Bi2In2Te3Se2 [R-3m] by optB86b-vdW → net moment per formula unit 0.00 μB
CuAs2O6 [P42/mnm] by r²SCAN → net magnetic moment 1.03 μB per formula unit